At the r²SCAN+rVV10 level, glassy Sn0.79Si0.21O2 (remark: a learned potential made the glass) shows a minimum thermal conductivity at 300 K (Cahill-Pohl model) of 0.96 W m-1 K-1, a high-temperature limit of the Cahill-Pohl minimum thermal conductivity of 1.1 W m-1 K-1, a longitudinal wave velocity of 5.17 km s⁻¹ and a transverse sound velocity vt of 2.71 km s⁻¹. At the r²SCAN+rVV10 level, glassy Ge0.42As0.07Te0.29Se0.22 (remark: a learned potential made the glass; its conductivities tend to be high) shows a minimum thermal conductivity at 300 K (Cahill-Pohl model) of 0.31 W m-1 K-1, a high-temperature limit of the Cahill-Pohl minimum thermal conductivity of 0.31 W m-1 K-1, a longitudinal wave velocity of 2.56 km s⁻¹ and a transverse sound velocity vt of 1.39 km s⁻¹. According to r²SCAN+rVV10, amorphous Zr90Ti10 oxide (remark: a learned potential made the glass) has a minimum thermal conductivity at 300 K (Cahill-Pohl model) of 1.1 W m-1 K-1, a high-temperature limit of the Cahill-Pohl minimum thermal conductivity of 1.3 W m-1 K-1, a longitudinal wave velocity of 6.11 km s⁻¹ and a transverse sound velocity vt of 3.21 km s⁻¹. At the r²SCAN+rVV10 level, glassy Ge0.28Si0.17Te0.29Se0.26 (remark: a learned potential made the glass; its conductivities tend to be high) shows a minimum thermal conductivity at 300 K (Cahill-Pohl model) of 0.30 W m-1 K-1, a high-temperature limit of the Cahill-Pohl minimum thermal conductivity of 0.31 W m-1 K-1, a longitudinal wave velocity of 2.58 km s⁻¹ and a transverse sound velocity vt of 1.42 km s⁻¹. At the r²SCAN+rVV10 level, amorphous Sn71Ge15Ga14 oxide (remark: a learned potential made the glass) shows a minimum thermal conductivity at 300 K (Cahill-Pohl model) of 0.95 W m-1 K-1, a high-temperature limit of the Cahill-Pohl minimum thermal conductivity of 1.1 W m-1 K-1, a longitudinal wave velocity of 5.09 km s⁻¹ and a transverse sound velocity vt of 2.71 km s⁻¹. According to r²SCAN+rVV10, glassy B-H-Si-N (23 at.% H, 23 at.% Si and 12 at.% N, balance B, density 1.703 g/cm³) (remark: a learned potential made the glass) has a minimum thermal conductivity at 300 K (Cahill-Pohl model) of 1.3 W m-1 K-1, a high-temperature limit of the Cahill-Pohl minimum thermal conductivity of 1.6 W m-1 K-1, a longitudinal wave velocity of 7.21 km s⁻¹ and a transverse sound velocity vt of 4.32 km s⁻¹. At the r²SCAN+rVV10 level, glassy Si0.54Al0.31P0.15O1.92 (remark: a learned potential made the glass) shows a minimum thermal conductivity at 300 K (Cahill-Pohl model) of 1.1 W m-1 K-1, a high-temperature limit of the Cahill-Pohl minimum thermal conductivity of 1.2 W m-1 K-1, a longitudinal wave velocity of 5.92 km s⁻¹ and a transverse sound velocity vt of 3.49 km s⁻¹. At the r²SCAN+rVV10 level, amorphous Si63La37 oxynitride with 30% N (remark: a learned potential made the glass) shows a minimum thermal conductivity at 300 K (Cahill-Pohl model) of 0.95 W m-1 K-1, a high-temperature limit of the Cahill-Pohl minimum thermal conductivity of 1.1 W m-1 K-1, a longitudinal wave velocity of 5.42 km s⁻¹ and a transverse sound velocity vt of 2.83 km s⁻¹. According to r²SCAN+rVV10, glassy Si-B-H (21 at.% B and 12 at.% H, balance Si, density 2.285 g/cm³) (remark: a learned potential made the glass) has a minimum thermal conductivity at 300 K (Cahill-Pohl model) of 1.2 W m-1 K-1, a high-temperature limit of the Cahill-Pohl minimum thermal conductivity of 1.5 W m-1 K-1, a longitudinal wave velocity of 7.85 km s⁻¹ and a transverse sound velocity vt of 4.46 km s⁻¹. At the r²SCAN+rVV10 level, glassy Si-H (12 at.% H, balance Si, density 2.144 g/cm³) (remark: a learned potential made the glass) shows a minimum thermal conductivity at 300 K (Cahill-Pohl model) of 1.0 W m-1 K-1, a high-temperature limit of the Cahill-Pohl minimum thermal conductivity of 1.2 W m-1 K-1, a longitudinal wave velocity of 7.15 km s⁻¹ and a transverse sound velocity vt of 4.19 km s⁻¹. At the r²SCAN+rVV10 level, glassy silicon aluminum zirconium yttrium oxynitride (Al/(Si+Al+Zr+Y) = 0.13, Zr/(Si+Al+Zr+Y) = 0.09, Y/(Si+Al+Zr+Y) = 0.08, N/(N+O) = 0.38) (remark: a learned potential made the glass) shows a minimum thermal conductivity at 300 K (Cahill-Pohl model) of 1.3 W m-1 K-1, a high-temperature limit of the Cahill-Pohl minimum thermal conductivity of 1.6 W m-1 K-1, a longitudinal wave velocity of 7.29 km s⁻¹ and a transverse sound velocity vt of 4.00 km s⁻¹. At the r²SCAN+rVV10 level, glassy Si0.67La0.33O1.835 (remark: a learned potential made the glass) shows a minimum thermal conductivity at 300 K (Cahill-Pohl model) of 0.89 W m-1 K-1, a high-temperature limit of the Cahill-Pohl minimum thermal conductivity of 0.98 W m-1 K-1, a longitudinal wave velocity of 4.89 km s⁻¹ and a transverse sound velocity vt of 2.70 km s⁻¹. At the r²SCAN+rVV10 level, glassy Si0.79P0.15Al0.06O2.04 (remark: a learned potential made the glass; the cells have voids) shows a minimum thermal conductivity at 300 K (Cahill-Pohl model) of 1.0 W m-1 K-1, a high-temperature limit of the Cahill-Pohl minimum thermal conductivity of 1.2 W m-1 K-1, a longitudinal wave velocity of 5.88 km s⁻¹ and a transverse sound velocity vt of 3.48 km s⁻¹. According to r²SCAN+rVV10, glassy Sb0.15Se0.51S0.34 (remark: a learned potential made the glass; its conductivities tend to be high) has a minimum thermal conductivity at 300 K (Cahill-Pohl model) of 0.27 W m-1 K-1, a high-temperature limit of the Cahill-Pohl minimum thermal conductivity of 0.27 W m-1 K-1, a longitudinal wave velocity of 2.22 km s⁻¹ and a transverse sound velocity vt of 1.19 km s⁻¹. According to r²SCAN+rVV10, glassy silicon calcium oxynitride (Ca/(Si+Ca) = 0.32, N/(N+O) = 0.23) (remark: a learned potential made the glass) has a minimum thermal conductivity at 300 K (Cahill-Pohl model) of 1.1 W m-1 K-1, a high-temperature limit of the Cahill-Pohl minimum thermal conductivity of 1.3 W m-1 K-1, a longitudinal wave velocity of 6.28 km s⁻¹ and a transverse sound velocity vt of 3.46 km s⁻¹. At the r²SCAN+rVV10 level, glassy C-Si-H (31 at.% Si and 29 at.% H, balance C, density 1.736 g/cm³) (remark: a learned potential made the glass) shows a minimum thermal conductivity at 300 K (Cahill-Pohl model) of 1.3 W m-1 K-1, a high-temperature limit of the Cahill-Pohl minimum thermal conductivity of 1.6 W m-1 K-1, a longitudinal wave velocity of 7.28 km s⁻¹ and a transverse sound velocity vt of 4.55 km s⁻¹.